tetragonal Co2InNd2 [P4/mbm, tetragonal]; DFT (r2SCAN) (remark: 4f moments left out); max. atomic moment 1.58 μB; saturation magnetisation μ_0M_s 0.00 T; magnitude of the spin polarization at the Fermi level 0.00 %; min(E_non-FM) − E_FM -15 meV per magnetic atom
rhombohedral Bi6O12Sn [R-3, rhombohedral]; DFT (r2SCAN) (remark: the magnetic order is undecided); max. atomic moment 0.15 μB; saturation magnetisation μ_0M_s 0.08 T; magnitude of the spin polarization at the Fermi level 52 %; min(E_non-FM) − E_FM 2 meV per magnetic atom